Computed values

We ran GGA-PBEsol on K2TaBr4I2 (space group I4/mmm) and found that its unit cell volume (18 atoms) is 603.6 Å³.